First-principles data

melt-quenched amorphous Al20La20O60, aluminum monovacancy (V(Al)), average over sites by HSE06 (remark: this method missed its lab check; a learned potential made the glass; only 3 of 6 sites gave a value) => vertical level above valence band (charge -3 to -2) 0.31 eV, vertical level below conduction band (charge -3 to -2) 4.95 eV